* tetragonal NbNi2Al (space group P4/mmm): HISS density of states within about 0.2 eV of the Fermi energy 0.448 states/eV per atom, average Fermi velocity 6.133 10⁵ m/s
* trigonal Sn3Ge4C (space group P3m1), pressure: 1.5 GPa: rev-vdW-DF2 density of states within about 0.2 eV of the Fermi energy 0.100 states/eV per atom